[r2SCAN] barium zinc iridium oxide (Ba₂ZnIrO₆) in Fm3̄m: average volume per atom = 13.3 Å3/atom